Computed values

compound, space group, theory, remark, energy relative to the F-43m ordering [meV atom⁻¹]
Al1 Be1 Ir1 Zr1, "P-43m, cubic", LDA, doubtful: it includes the strain energy of another functional's geometry, 138.2